Simulation summary

crystal, space group, system, method, result
AuMgSb, F-43m, -, GGA-PBEsol, formation energy from the elements -0.4 eV atom⁻¹
ScP3O9, Cc, "neutral P vacancy, site 4a at 0.25 0.31 0.26, P-rich", r²SCAN, defect formation energy 11.4 eV
HgP2, Pna21, temperature: 300, r²SCAN+rVV10, "maximum directional lattice thermal conductivity at 300 K from the Boltzmann transport equation with r2SCAN 2.66 W m-1 K-1; Tr(κL)/3 of the isotopically pure material at 300 K (BTE, r2SCAN functional) 2.13 W m-1 K-1; fractional four-phonon contribution to the inverse lifetime of heat-carrying phonons at 300 K from Boltzmann transport theory at the r2SCAN level 15.7 %; phonon mean-free-path at a normalised accumulated thermal conductivity of 0.5 at 300 K (Peierls–Boltzmann equation, r²SCAN) 104.2 nm; r2SCAN phonon thermal conductivity in the a direction at 300 K from Boltzmann transport theory 2.22 W m-1 K-1; b-axis lattice thermal conductivity at 300 K from the Boltzmann transport equation with r2SCAN 1.48 W m-1 K-1"
PdPt2Ti3, Cmmm, -, r²SCAN, Fermi-level density of states 0.66 per eV per atom